Calculated properties

ThSiO4 (I41/amd, #141) was studied in Slack's formula on r2SCAN's elastic constants, where its lattice thermal conductivity at 300 K by Slack's formula equals 3.8 W/(m K).

Within Slack's formula on r2SCAN's elastic constants, ScAlCO (P3m1, #156) is found to have a lattice thermal conductivity at 300 K by Slack's formula of 86.1 W/(m K).

BaAg2S2 (P-3m1, #164) was studied in Slack's formula on r2SCAN's elastic constants, where its lattice thermal conductivity at 300 K by Slack's formula equals 1.8 W/(m K).

Ba4GeTe2 (I-42d) was studied in Slack's formula on r2SCAN's elastic constants, where its lattice thermal conductivity at 300 K by Slack's formula equals 1.7 W/(m K).

Within Slack's formula on r2SCAN's elastic constants, β-PtO2 (Pnnm) is found to have a lattice thermal conductivity at 300 K by Slack's formula of 11.6 W/(m K).